Simulation summary

Q: What does r2SCAN+rVV10 give for the lutetium bismuth selenide LuBiSe (space group P4/nmm)?
A: The net moment is 0.00 μB per formula unit.

Task: estimate the DFT-PBE result for intermetallic WOs₃ (space group P6₃/mmc).
Answer: total spin moment 0.00 μB/formula unit